Calculated properties

compound & symmetry & method & remark & enthalpy of formation [eV/atom] \\
\hline
In$_{4}$P$_{6}$S$_{18}$ & P2$_{1}$/c & r²SCAN & - & -0.49 \\
MnRuSi & Pnma & r²SCAN & - & -0.53 \\
S$_{2}$Tb & P2$_{1}$/c & HSE & - & -1.93 \\
CdTi3N2 & P63/mmc & r²SCAN & - & -1.38 \\
PdCuIn2 & P-6m2 & GGA-PBEsol & - & -0.10 \\
FLaO$_{3}$Si & P-62c & r²SCAN & - & -3.64 \\
NiRu$_{5}$ & Amm2 & r²SCAN & - & 0.06 \\
Cd$_{2}$MgSeTe$_{2}$ & C2 & GGA-PBEsol & - & -0.52 \\
Au$_{2}$SiTe$_{5}$W & P-1 & r2SCAN+rVV10 & - & -0.02 \\
AgSr$_{5}$ & P4/mmm & r²SCAN & - & -0.07 \\
O$_{11}$SrTa$_{4}$ & P6$_{3}$22 & r²SCAN & - & -3.22 \\
PtTc$_{3}$ & P6$_{3}$/mmc & r²SCAN & - & -0.31 \\
GeHfNi$_{4}$Zn$_{2}$ & P4/mmm & r²SCAN & - & -0.29 \\
Cd$_{4}$STe$_{3}$ & R3m & r²SCAN & - & -0.59 \\
C$_{4}$TaTi$_{2}$W & R3m & AM05 & doubtful: it includes the strain energy of another functional's geometry & -0.60 \\
Cu$_{3}$Se$_{4}$Si & I-42m & r²SCAN & - & -0.36 \\
Al$_{3}$GaO$_{8}$Zn$_{2}$ & Cm & r²SCAN & - & -2.59 \\
BaPd$_{2}$Zn$_{2}$ & I4/mmm & r²SCAN & - & -0.53 \\
O$_{6}$SiTi$_{2}$ & P-31m & r²SCAN & - & -2.97 \\
BaF$_{6}$Y & P-1 & r²SCAN & - & -3.77 \\
CdGa$_{2}$GeO$_{6}$ & C2/c & vdW-DF2 & doubtful: it includes the strain energy of another functional's geometry & -1.69 \\
BaAgIrF6 & P312 & r²SCAN & - & -2.34 \\
CaIr2Sb2 & P4/nmm & r²SCAN & - & -0.54 \\
CoPdS$_{2}$ & P-6m2 & OFR2 & - & -0.26 \\
Bi$_{3}$CsS$_{5}$ & Pnma & r2SCAN+rVV10 & - & -0.69 \\
C$_{12}$H$_{14}$Cl$_{2}$N$_{2}$O$_{8}$ & P-1 & r2SCAN+rVV10 & - & -0.11 \\
CuMoRh$_{2}$ & P4/mmm & r²SCAN & - & 0.00 \\
NbNi$_{2}$O$_{5}$ & Pbca & r2SCAN+U & - & -1.91 \\
GaMg$_{2}$Pt$_{2}$ & C2/c & r²SCAN & - & -0.81 \\
CMoNZr & P3m1 & GGA-PBEsol & - & -0.49 \\
Rb2PtCd & Cmcm & r²SCAN & - & -0.11 \\
ScAg2 & Cmcm & r²SCAN & - & -0.19 \\